DFT results

compound  symmetry  functional  result
Co1 Cu1 F6  P-1  r2SCAN+U  unit cell volume (8 atoms) 91.92 Å³
CdAl4O7  C2/c  DFT-r2SCAN  cell volume V (48 atoms) 583.9 Å³; volume per atom 12.17 Å³
B2 Cu2 S3 Se1  C2  r2SCAN+rVV10  unit cell volume 233.4 Å³; number of atoms in the cell 16
Ir1 Rh2 Ta1  P4/mmm  DFT-r2SCAN  unit cell volume 58.20 Å³; number of atoms in the cell 4
Br3 In1  P6_3/mmc  HSE06+D3  unit cell volume (Z = 2) 272.7 Å³
Ti3MoN2  Imm2  DFT-PBE  conventional cell volume (Z = 2) 151.1 Å³; volume per atom 12.59 Å³
Pd3 Se2 Tl2  R-3m  DFT-r2SCAN  unit cell volume (hexagonal axes, 21 atoms) 446.2 Å³; volume per atom 21.25 Å³
Cr1 Cs2 O4  Cmcm  DFT-r2SCAN  volume of the unit cell 640.6 Å³; number of atoms in the cell 28
La1 Li2 Sb1 Te4  C2  DFT-r2SCAN  unit-cell volume 505.6 Å³; number of formula units Z 2
Cs1 Fe2 S2  I4/mmm  DFT-PBE  unit cell volume 194.0 Å³; number of atoms in the cell 10
Bi3 Cs1 Rb1  Fmmm  DFT-r2SCAN  cell volume V 1911 Å³; number of formula units Z 8
Ge1 Si2 Sn1  P3m1  GFN1-xTB (tight binding)  unit-cell volume 99.64 Å³; number of formula units Z 1
L11 PdAg  -  BEEF-vdW  unit-cell volume (hexagonal axes, Z = 3) 101.9 Å³; volume per atom 16.98 Å³
Ca2PF  Pmmn  DFT-r2SCAN  unit-cell volume 169.3 Å³; number of formula units Z 2
Ga4 Ni2 Rh1 Sr1  R-3m  DFT-r2SCAN  conventional cell volume (hexagonal axes, 24 atoms) 411.1 Å³
Mo2 Se8 Ta1 W1  P-6m2  PBE+D3(BJ)  conventional cell volume 241.5 Å³; number of atoms in the cell 12
Al1 B1 N2  P3m1  DFT (LDA)  conventional cell volume (4 atoms) 31.93 Å³; volume per atom 7.983 Å³
Rb3W2Cl9  P63/mmc  r2SCAN+U+rVV10  cell volume V (28 atoms) 756.6 Å³; volume per atom 27.02 Å³
Cl6 In1 Mn1 V1  P312  DFT-r2SCAN  cell volume 225.8 Å³; number of atoms in the cell 9
Hf3 Nb3 Si2  R-3  DFT-PBEsol  unit cell volume (hexagonal axes) 840.0 Å³; number of formula units Z 6; volume per atom 17.50 Å³
YSc2Al  Immm  DFT-r2SCAN  unit cell volume 194.6 Å³; number of atoms in the cell 8
Pd1 Ta6 V2  Immm  HSE12s  unit-cell volume (18 atoms) 299.2 Å³; volume per atom 16.62 Å³
Ba1 Ni1 Pb6 Pt1 Sr1  Amm2  DFT-PBEsol  cell volume V 558.9 Å³; number of formula units Z 2; volume per atom 27.94 Å³
As1 Sn1 V6  Pm-3  DFT-r2SCAN  unit cell volume 112.2 Å³; number of atoms in the cell 8
Ba2 Pd1 Se1  R-3m  optB86b-vdW  cell volume V (hexagonal axes) 416.6 Å³; number of formula units Z 3
ordered Hf0.5Ti0.5Al2  F-43m  DFT-PBEsol  volume of the unit cell 392.2 Å³; number of atoms in the cell 24
cubic ZrO2  Fm-3m  rev-vdW-DF2  cell volume V 132.4 Å³; number of atoms in the cell 12
C3 Pb4 Sn1  P-43m  MACE-MPA-0 (machine-learned potential)  volume of the unit cell (8 atoms) 188.6 Å³
PrAcI6  P-6  r2SCAN+rVV10  cell volume V 323.2 Å³; number of formula units Z 1
Cd1 P2  I4_122  DFT-r2SCAN  unit-cell volume 268.6 Å³; number of atoms in the cell 12; volume per atom 22.38 Å³
SrAl12O19  P63/mmc  DFT-r2SCAN  unit cell volume 589.4 Å³; number of atoms in the cell 64
Al6 Co5 Rh1  P4/mmm  MACE-MPA-0 (machine-learned potential)  unit cell volume (Z = 1) 143.1 Å³; volume per atom 11.92 Å³